DFT results

- Tc$_4$MoW$_3$Cu$_8$O$_{24}$ [R-3, #148]: r2SCAN+U density 7.55 g/cm³, energy above the lowest-energy combination of other phases 91 meV/atom
- PtTe [R-3m, #166], Te 3d5/2 photoelectron line: HSE06 core-level binding energy referenced to the Fermi level 569.79 eV
- Hf5Si3N [P63/mcm], (0001) surface: r2SCAN γ$_{surf}$ 2.25 J m⁻²
- glassy (SiO$_2$)$_{0.824}$(Sc$_2$O$_3$)$_{0.129}$(Al$_2$O$_3$)$_{0.047}$: a learned potential density 2.498 g/cm³, number density 69.925 atoms/nm³, average cation coordination 4.310
- Ti6CoNi2 [Amm2]: r2SCAN wavelength at the reflectance minimum 670 nm, R$_{min}$ at the reflectivity dip 51 %
- Cs2PbPdCl6 [Fm-3m]: r2SCAN+rVV10 electric field gradient V$_{zz}$ at Cl 14.8 ×10²¹ V/m², quadrupole asymmetry parameter for chlorine 0.00, abs(C$_Q$) for Cl 29.2 MHz, highest NQR transition frequency for Cl 14.6 MHz
- ZnMn$_2$N [R3m, #160]: r2SCAN Fermi-level density of states 0.30 per eV per atom
- Rb$_2$Sb$_3$ [Fmmm, #69]: r2SCAN+rVV10 mean atoms-in-molecules (AIM) basin volume for Rb 31.2 Å3, mean atoms-in-molecules (AIM) basin volume for Sb 48.3 Å3
- Ni$_6$NbTa [Cmmm, #65]: r2SCAN longitudinal sound velocity v$_l$ (polycrystalline) 5.843 km/s, transverse elastic wave velocity in the polycrystal 3.038 km/s, Debye temperature from elastic wave velocities 441.6 K
- Ba2Cu3AgO4 [C2/m], +2% uniaxial strain along [010]: PBEsol lowest optical phonon frequency at Γ (imaginary shown as negative) 30.37 cm^-1, direction-averaged optical dielectric constant 6.229, n$_{avg}$ (long-wavelength limit, mean over directions) 2.496
- L12 Mn$_3$Ge [Pm-3m, #221], (110) facet: r2SCAN γ$_{surf}$ 1.61 J m⁻²
- KLiCdH4 [P63]: r2SCAN average electron effective mass 1.10 m_e